Calculated properties

DFT (PBEsol) run on Pd3AuZn4 in #123 finished: density of states N(E) averaged over approximately EF ± 0.4 eV = 0.277 states/eV per atom
DFT (PBEsol) run on Mn3Fe2NiAl6 in #65 finished: density of states N(E) averaged over approximately EF ± 0.4 eV = 0.584 states/eV per atom, spin polarization ratio near the Fermi energy = -29.11 %, G_Hill = 111.3 GPa, isotropic Young's modulus in the Voigt–Reuss–Hill (VRH) scheme = 273.1 GPa, maximum zone-centre vibrational frequency of the computational cell = 389.6 1/cm, largest atomic spin magnetic moment = 2.343 μ_B
r2SCAN meta-GGA run on SmScAs2 in #166 finished: density of states N(E) averaged over approximately EF ± 0.4 eV = 0.707 states/eV per atom, spin polarization ratio near the Fermi energy = 69.11 %, largest atomic spin magnetic moment = 5.112 μ_B
DFT (PBEsol) run on Ir2YO6 in #162 finished: density of states N(E) averaged over approximately EF ± 0.4 eV = 0.656 states/eV per atom, spin polarization ratio near the Fermi energy = -12.81 %, largest atomic spin magnetic moment = 0.693 μ_B
HSE06 hybrid DFT run on Sr3Ag2Zn2As4 in #164, in the unit cell of Sr3Ag2Zn2P4 finished: density of states N(E) averaged over approximately EF ± 0.4 eV = 0.030 states/eV per atom
vdW-DF-cx run on La2Ag3Al in #69, [001]–[010] shear strain: +2.25% finished: density of states N(E) averaged over approximately EF ± 0.4 eV = 0.823 states/eV per atom
mBEEF run on Ga6N3P2As in #6 finished: density of states N(E) averaged over approximately EF ± 0.4 eV = 0.026 states/eV per atom
DFT (PBEsol) run on Ag10Te4SeS in #5 finished: density of states N(E) averaged over approximately EF ± 0.4 eV = 0.353 states/eV per atom, formation energy referenced to the C2/c phases of Ag5Te2Se and Ag5Te2S = -0.048 meV/atom
r2SCAN meta-GGA run on Al3B3Sb4As2 in #156, (0001) plane strained biaxially by -2.4% finished: density of states N(E) averaged over approximately EF ± 0.4 eV = 0.137 states/eV per atom, E_strain = 13.00 meV/atom, half-trace of the in-plane stress tensor (compression negative) = -3.804 GPa
DFT (PBEsol) run on CuGaSn2O6 in #146, neutral Ga vacancy (VGa), supercell of 40 atoms (remark: doubtful: a missing or small moment may come from starting with too little spin, or none) finished: density of states N(E) averaged over approximately EF ± 0.4 eV = 0.524 states/eV per atom
BEEF-vdW run on Ca2CuO3 in Immm, La substituting for Ca, 1 in 10 finished: density of states N(E) averaged over approximately EF ± 0.4 eV = 0.180 states/eV per atom
TM run on MgLaPt in #129, Cd dopant on a Mg site (CdMg), 1 of 8 replaced finished: density of states N(E) averaged over approximately EF ± 0.4 eV = 0.675 states/eV per atom
r²SCAN+D3(BJ)-ATM run on Mg2ScGe in P4/mmm finished: density of states N(E) averaged over approximately EF ± 0.4 eV = 0.336 states/eV per atom
LAK run on Mn3Fe5 in R32 finished: density of states N(E) averaged over approximately EF ± 0.4 eV = 0.680 states/eV per atom, spin polarization ratio near the Fermi energy = -61.56 %, largest atomic spin magnetic moment = 3.555 μ_B
r2SCAN meta-GGA run on W3GaAl3Ge2 in #5, In dopant on an Al site (InAl) (next to 3 Ga, 2 Ge and 5 W), 1 of 9 replaced finished: density of states N(E) averaged over approximately EF ± 0.4 eV = 0.320 states/eV per atom
HSE06 hybrid DFT run on Nb2Rh3Ni3 in #47, neutral Rh-on-Ni antisite (RhNi) (next to 4 Nb, 2 Ni and 6 Rh), supercell of 32 atoms finished: density of states N(E) averaged over approximately EF ± 0.4 eV = 0.438 states/eV per atom
DFT (PBEsol) run on Y5Hf3N8 in R-3m, neutral Hf interstitial, 32-atom cell finished: density of states N(E) averaged over approximately EF ± 0.4 eV = 0.236 states/eV per atom
r²SCAN-L run on V4MoRh5 in #123, Ti dopant on a vanadium site (Ti_V) (site 1 of 2), with 12.5% titanium finished: density of states N(E) averaged over approximately EF ± 0.4 eV = 1.060 states/eV per atom
LDA (VWN) run on Ga2Al4N5P in #156 finished: density of states N(E) averaged over approximately EF ± 0.4 eV = 0.065 states/eV per atom
DFT-LDA run on Mn2Fe3Pt2Ni3 in #99 (remark: not the ground state) finished: density of states N(E) averaged over approximately EF ± 0.4 eV = 1.222 states/eV per atom, spin polarization ratio near the Fermi energy = -36.21 %, largest atomic spin magnetic moment = 3.381 μ_B
HSE06 hybrid DFT run on HfZr2Pt4Ge4 in #71 (remark: doubtful: the average over energy may be far from the value at the Fermi level itself, and can even change the other way) finished: density of states N(E) averaged over approximately EF ± 0.4 eV = 0.221 states/eV per atom
SCAN run on FrRbO4 in C2/m, Cl substituting for O (site 1 of 2), 1 in 16 finished: density of states N(E) averaged over approximately EF ± 0.4 eV = 1.317 states/eV per atom
OFR2 run on BaPdSnSi2 in #107, Au dopant on a Pd site (AuPd), 1 of 5 replaced finished: density of states N(E) averaged over approximately EF ± 0.4 eV = 0.336 states/eV per atom
r2SCAN meta-GGA run on Ag2AlSbSe4 in #67 finished: density of states N(E) averaged over approximately EF ± 0.4 eV = 0.155 states/eV per atom
DFT-LDA run on L11 PtCu, Ge dopant on a Pt site (GePt), 1 of 16 replaced finished: density of states N(E) averaged over approximately EF ± 0.4 eV = 0.510 states/eV per atom
HSE12 run on MoCo3Al2 in P4/mmm finished: density of states N(E) averaged over approximately EF ± 0.4 eV = 0.173 states/eV per atom
AM05 run on orthorhombic MnAl6, aluminum-site bismuth (site 2 of 3), sublattice concentration 1/24 finished: density of states N(E) averaged over approximately EF ± 0.4 eV = 0.367 states/eV per atom
HSE06 hybrid DFT run on Rh3CuAl4 in #47, neutral Al-on-Rh antisite (AlRh) (site 1 of 2), supercell of 32 atoms finished: density of states N(E) averaged over approximately EF ± 0.4 eV = 0.273 states/eV per atom
r2SCAN meta-GGA run on Hf3Si2 in #127, Na dopant on a Hf site (NaHf) (6-fold site), 1 of 18 replaced finished: density of states N(E) averaged over approximately EF ± 0.4 eV = 0.583 states/eV per atom
TM run on V4Mo3 in #166 finished: density of states N(E) averaged over approximately EF ± 0.4 eV = 0.983 states/eV per atom
r²SCAN+SOC run on Ti5Sn3 in #193, Lu dopant on a Sn site (LuSn), 1 of 12 replaced finished: density of states N(E) averaged over approximately EF ± 0.4 eV = 0.895 states/eV per atom
optB88-vdW run on La2AuZnSiGe in #187, 1/1 SL finished: density of states N(E) averaged over approximately EF ± 0.4 eV = 0.666 states/eV per atom